Calculated properties

Crystal; Symmetry; System; Functional; Remark; Result
Sr2Al3Ge; R-3m; -; DFT-r2SCAN; -; "⟨V_Bader⟩(Sr) 19.2 Å^3; ⟨V_Bader⟩(Al) 22.8 Å^3; ⟨V_Bader⟩(Ge) 30.7 Å^3"
orthorhombic ScCuSrTeSe2; No. 63; -; r2SCAN+rVV10; -; "calculated minimum direct band gap 0.71 eV; calculated band gap in the presence of spin-orbit coupling 0.53 eV"
tetragonal magnesium manganese iridium boride Mg2MnIr5B2; No. 127; -; DFT-r2SCAN; -; "manganese 3d occupation number per atom 5.5; occupied Mn 3d band center relative to the Fermi level -2.90 eV; iridium 5d occupation number per atom 8.1; occupied Ir 5d band center relative to the Fermi level -3.27 eV; boron 2p occupation number per atom 2.6; occupied B 2p band center relative to the Fermi level -5.37 eV"
orthorhombic lithium niobium oxide Li2NbO3; No. 71; -; PBEsol+DMFT at 600 K; -; smaller of the magnetic-ion shares of the valence and conduction band edge states in DMFT, taken as 0 when no gap exists or a wide band sets it 0.00 %
rhombohedral zinc tin oxide ZnSnO3; No. 167; -; DFT-r2SCAN; -; "formation energy relative to the convex hull 50 meV per atom; atomization energy per atom 4.38 eV/atom; mass per unit volume 6.76 g/cc; energy of formation including the spin-orbit interaction -1.721 eV/atom"
Al0.8125Ga0.1875N/Al0.5Ga0.5N on AlN(0001); -; -; HSE06+SOC; -; "CBM of Al0.5Ga0.5N relative to Al0.8125Ga0.1875N -0.449 eV; calculated band gap E_g of Al0.8125Ga0.1875N 5.180 eV; calculated band gap E_g of Al0.5Ga0.5N 4.367 eV"
P6_3/mmc C(0001) on Fm-3m ZrO2(111); -; -; r2SCAN+rVV10; this method failed a lab check: work of separation; work of separation W_sep 0.39 J m⁻²
monoclinic calcium phosphide Ca5P8; No. 12; 300 K; DFT-r2SCAN; -; "lattice thermal conductivity along the a axis within a single 100 nm grain 3.2 W/mK; grain-interior phonon thermal conductivity parallel to b at 100 nm grain size 3.1 W/mK; intragrain lattice thermal conductivity along c for a grain size of 100 nm 4.0 W/mK"
orthorhombic copper antimonide Cu3Sb2; No. 72; -; DFT-r2SCAN; -; "copper 3d occupation number per atom 9.7; occupied Cu 3d band center relative to the Fermi level -3.29 eV; antimony 5s occupation number per atom 1.8; occupied Sb 5s band center relative to the Fermi level -9.40 eV; antimony 5p occupation number per atom 3.7; occupied Sb 5p band center relative to the Fermi level -3.39 eV"
orthorhombic intermetallic FePtPd3Ir3; No. 25; -; DFT-PBEsol; -; "density of states within about 0.2 eV of the Fermi energy 1.087 states/eV per atom; spin polarization near the Fermi level 0.26 %; largest single-site spin moment (m_max) 2.978 μB"
monoclinic MgAg2SiSe3S; No. 8; H(i) defect; r2SCAN with HSE06 band edges; -; "transition level (1+/1−) above E_v 1.10 eV; transition level (1+/1−) below E_c 0.80 eV"
bilayer TaTcTe4; -; -; r2SCAN+rVV10; -; "interfacial normal stiffness 39.8 GPa/nm; interfacial shear stiffness 19.8 GPa/nm; z_min(upper-layer nuclei) − z_max(lower-layer nuclei) 2.83 Å"
cubic francium bismuth indium iodide Fr2BiInI6; No. 225; -; r2SCAN+rVV10; -; "formation energy relative to the convex hull 31 meV per atom; mass per unit volume 5.30 g/cc; energy of formation including the spin-orbit interaction -1.000 eV/atom"
tetragonal bismuth aluminum sulfide BiAl2S4; No. 126; -; r2SCAN+rVV10; -; enthalpy of formation -1.03 eV/atom
orthorhombic intermetallic Mg14MnSn; No. 38; 119Sn Mössbauer spectroscopy; DFT-r2SCAN; -; "isomer shift at Sn nuclei (CaSnO3 or SnO2 standard) 2.19 mm/s; quadrupolar splitting for Sn -0.24 mm/s; electric field gradient V_zz at Sn 2.76 ×10²¹ V/m²; Sn-site field-gradient asymmetry parameter 0.45"
ZnGa2SnAs4; I-4; -; r2SCAN+rVV10; -; bulk modulus B_0 70 GPa
orthorhombic zirconium cobalt phosphide ZrCoP; No. 62; p-type conduction; r2SCAN+SOC; The undoped crystal's own electrons and holes change the coefficient by 10 μV/K or more up to 10²¹ per cm³ at 300 K, up to 10²¹ at 600 K and up to 10²¹ at 900 K, and the second set's often at heavier doping and lower temperature too. Those values, of which some even have their sign reversed, hang on the overlap, and on giving electrons and holes the same relaxation time. r2SCAN can close a real gap. HSE06 gives these bands no gap; "peak thermoelectric power factor per relaxation time at 300 K 6.1 ×10¹⁰ W/(m K² s); peak thermoelectric power factor per relaxation time at 600 K 2.8 ×10¹⁰ W/(m K² s); peak thermoelectric power factor per relaxation time at 900 K 0.58 ×10¹⁰ W/(m K² s)"
orthorhombic ThBa3Se5S2; No. 44; V(Th) defect; r2SCAN+rVV10 with HSE06 band edges; further charges may be stable; emission bandwidth at 300 K for electron capture by a center of charge -1 0.37 eV
Pt3Sn(111)/Ti-terminated tetragonal perovskite-type PbTiO3(100) stack; -; -; r2SCAN+rVV10; this method failed a lab check: a work of adhesion's change between two substrates; "work of separation W_sep 1.06 J m⁻²; adhesion energy W_ad (capped at twice the metal's surface energy) 1.06 J m⁻²; contact angle θ 112 °"
hexagonal Al3BC3; No. 185; 300 K; DFT-r2SCAN; -; "lattice component of thermal conductivity (κ_l) 47 W/mK; lattice contribution to thermal conductivity in the isotopically pure limit 48 W/mK; lattice thermal conductivity including grain-boundary scattering (100 nm grains) 16 W/mK; lattice component of thermal diffusivity 21 mm²/s; C_V/V 2.22 MJ/(m³ K); heat-capacity-weighted phonon–phonon linewidth in per cent of frequency 0.81"
monoclinic CrLaO4Br; No. 12; -; r2SCAN shifted to the HSE06 gap; -; "long-wavelength index of refraction 2.12; optical permittivity ε_opt 4.49; n at 589 nm 2.27; birefringence Δn at long wavelengths 0.190; optical birefringence at 589 nm 0.211; photon energy at which the direct absorption coefficient reaches 1 μm⁻¹ 2.69 eV"
amorphous Si73Al20Ta7 oxide; -; -; DFT-HSE06; a learned potential made the glass; calculated electronic gap counting tail states 5.503 eV
zinc selenide ZnSe; -; Cu(Zn) defect, in the growth regime where the defect forms most readily; r2SCAN with HSE06 band edges; further charges may be stable; formation energy (E_F = E_g/2) 0.16 eV
amorphous Sr0.2Ti0.2O0.6; -; As(Ti) defect, averaged over sites; DFT-HSE06; "this method failed its lab check; a learned potential made the glass"; Hubbard correlation energy U_eff of the center with charge 0 -1.67 eV
tetragonal cesium rubidium strontium bromide Cs2RbSr2Br7; No. 139; -; r2SCAN+rVV10; -; "formation energy relative to the convex hull 64 meV per atom; atomization energy per atom 3.57 eV/atom; mass per unit volume 3.54 g/cc"
triclinic indium gallium titanium bromide In2GaTiBr6; No. 2; -; r2SCAN+U+rVV10; -; calculated VBM–CBM gap 1.26 eV
monoclinic magnesium aluminum indium oxide Mg2Al3InO8; No. 8; -; DFT-r2SCAN; -; "lowest Γ-point phonon frequency excluding acoustic modes (imaginary reported as negative) 49.38 cm⁻¹; one-third of the trace of the high-frequency dielectric tensor 3.379; orientationally averaged refractive index in the long-wavelength limit 1.838"
cubic intermetallic Nb3Rh (100); No. 223; -; r2SCAN+rVV10; -; surface formation energy 2.96 J m⁻²
monoclinic titanium vanadium oxide TiVO4; No. 6; -; r2SCAN+U; -; "stiffness coefficient c44 36.3 GPa; stiffness coefficient c55 71.3 GPa; stiffness coefficient c66 62.6 GPa; stiffness coefficient c15 -1.9 GPa; stiffness coefficient c25 -3.4 GPa; stiffness coefficient c35 -10.4 GPa"
Fm-3m KCl(100) on P6_3/mmc MoTe2(0001); -; -; r2SCAN+rVV10; -; "work of separation W_sep 0.232 J m⁻²; minimum atom–atom distance between film and substrate 3.80 Å; interface dipole -0.236 eV"
hexagonal Pd6Sb2Se; No. 189; -; DFT-r2SCAN; -; electronic DOS at the Fermi energy 0.65 per eV per atom
Fm-3m Ir(111) on P-3m1 SrMg2N2(10-11), lattice match 3; -; -; r2SCAN+rVV10; this method failed a lab check: work of separation; work of separation W_sep 1.64 J m⁻²